Calculated properties

| Crystal | Space group | Functional | L* value | CIELAB red-green coordinate a* | CIE 1976 b* coordinate | C* value in CIELAB color space |
|---|---|---|---|---|---|---|
| MgMnZn4 | F-43m | r²SCAN | 84 | 0.00 | 1 | 1 |
| SrSn2P2 | P-3m1 | r²SCAN+rVV10 | 69 | 0.00 | -6 | 6 |
| TmNiIn | P-62m | r²SCAN | 77 | -5 | 2 | 6 |
| Hf2AuGa2 | P4/mbm | r²SCAN | 75 | 1 | 2 | 2 |